DFT results

PBEsol+DMFT at 600 K with a fixed double counting gives TaNi₂Te₃ in #11 a magnetic-ion share of the DMFT DOS at the gap edge where that share is smaller (0 if gapless or if a wide band sets the gap) of 0.00 % and an electronic heat capacity coefficient by DMFT of 6.72 mJ/(mol K²).

r2SCAN+DMFT at 600 K with a fixed double counting predicts that V5Te4 in C2/m (double counting: fixed, bands: r2scan, kelvin: 600) has a magnetic-ion share of the DMFT DOS at the gap edge where that share is smaller (0 if gapless or if a wide band sets the gap) of 0.00 % and an electronic heat capacity coefficient by DMFT of 51.3 mJ/(mol K²).

r2SCAN+DMFT at 600 K with a fixed double counting predicts that Ti₂GeSi in #26 (double counting: fixed, bands: r2scan, kelvin: 600) has a magnetic-ion share of the DMFT DOS at the gap edge where that share is smaller (0 if gapless or if a wide band sets the gap) of 0.00 % and an electronic heat capacity coefficient by DMFT of 2.0 mJ/(mol K²).

PBEsol+DMFT at 600 K with a fixed double counting predicts that Co₂NiCu₅ in #166 (double counting: fixed, bands: pbesol, kelvin: 600) has a magnetic-ion share of the DMFT DOS at the gap edge where that share is smaller (0 if gapless or if a wide band sets the gap) of 0.00 % and an electronic heat capacity coefficient by DMFT of 90.4 mJ/(mol K²).

r2SCAN+DMFT at 600 K with a fixed double counting gives ScNi4Au in F-43m a magnetic-ion share of the DMFT DOS at the gap edge where that share is smaller (0 if gapless or if a wide band sets the gap) of 0.00 % and an electronic heat capacity coefficient by DMFT of 15.24 mJ/(mol K²).

PBEsol+DMFT at 600 K with a fixed double counting predicts that Y12Ni6Pb in Im-3 has a magnetic-ion share of the DMFT DOS at the gap edge where that share is smaller (0 if gapless or if a wide band sets the gap) of 0.00 % and an electronic heat capacity coefficient by DMFT of 65.2 mJ/(mol K²).

r2SCAN+DMFT at 600 K with a fixed double counting predicts that ScZr₈Co₉Ni₃Sn₉ in #157 (double counting: fixed, bands: r2scan, kelvin: 600) has a magnetic-ion share of the DMFT DOS at the gap edge where that share is smaller (0 if gapless or if a wide band sets the gap) of 0.00 % and an electronic heat capacity coefficient by DMFT of 153 mJ/(mol K²).

r2SCAN+DMFT at 600 K with a fixed double counting predicts that Ti3WC4 in R-3m has a magnetic-ion share of the DMFT DOS at the gap edge where that share is smaller (0 if gapless or if a wide band sets the gap) of 0.00 % and an electronic heat capacity coefficient by DMFT of 4.08 mJ/(mol K²).